Simulation summary

[r2SCAN+rVV10] KCuPuSe3 (space group Cmcm, #63): E_above_hull = 0.0 meV atom⁻¹, E_coh = 4.16 eV per atom, crystal density = 6.25 g cm⁻³, E_form (SOC) = -1.353 eV per atom
[r2SCAN] (H3O)K(HSO4)2 (space group P2_1/c, #14): mean atoms-in-molecules (AIM) basin volume for K = 19.3 Å3, mean atoms-in-molecules (AIM) basin volume for H = 1.4 Å3, mean atoms-in-molecules (AIM) basin volume for S = 3.7 Å3, mean atoms-in-molecules (AIM) basin volume for O = 18.0 Å3
[HSE06] CsScMo2O8 (space group P-3m1), Mg on Sc's site (remark: further charges may be stable): (1+/0) charge transition level above the VBM = 0.37 eV, (1+/0) charge transition level below the CBM = 4.84 eV, (0/1-) charge transition level above the VBM = 0.76 eV, (0/1-) charge transition level below the CBM = 4.44 eV
[r2SCAN+rVV10] Sr2GaBi5 (space group I4mm, #107): CIE L* = 87, CIELAB a* (+ red, − green) = -1, CIE b* = 2, CIELAB chroma C* = 2
[r2SCAN+rVV10] hexagonal zinc indium sulfide (space group P-3m1, #164), at T = 300 K: lattice thermal conductivity along the a axis = 5.7 W/m-K, phonon thermal conductivity along b = 5.7 W/m-K, κ_ph ∥ c = 0.82 W/m-K
[r2SCAN] Sr2HfZn (space group P4/mmm): crystal density = 4.82 g cm⁻³, energy above the convex hull of competing phases = 18 meV atom⁻¹, E_coh = 2.97 eV per atom, DOS at E_F = 0.55 per eV per atom
[LDA] Mn2Fe5Co (space group I4/mmm, #139): N(E) within ~0.4 eV of E_F = 1.388 states/eV per atom, spin polarization near the Fermi level = 23.57 %, largest on-site spin moment = 1.976 Bohr magnetons
[r2SCAN] Mg2TiRh5B2 (space group P4/mbm): a-axis resistivity at 300 K = 21 uOhm cm, resistivity ρ_c at T = 300 K = 9.0 uOhm cm
[MACE-MPA-0 (machine-learned potential)] potassium sodium niobate (KNaNb2O6) (space group Pmm2, #25): formation energy from the elements = -2.6 eV per atom
[r2SCAN+U] Sr4Nb3MoO12 (space group Im-3m, #229): plasma energy = 2.40 eV, root-mean-square Fermi velocity = 3.83 ×10⁵ m/s, product of electrical resistivity ρ and carrier mean free path λ = 34.6 ×10⁻¹⁶ Ω m², degree of transport spin polarisation = -100 %
[r2SCAN+U+rVV10] iron(II) tetrafluoroborate (Fe(BF4)2) (space group C2/m, #12): ratio of bulk to shear moduli (K/G) = 1.96, P-wave velocity V_P = 3.47 km/s, transverse sound velocity = 1.91 km/s, mean acoustic wave velocity = 2.13 km/s, Debye temperature = 282 K, minimal lattice thermal conductivity (k_min) = 0.80 W/m-K
[r2SCAN] LaRhIrGe2(1 0 1) surface (space group P4/nmm, #129), top layer half a plane of La, then RhGe: work function Φ = 3.3 eV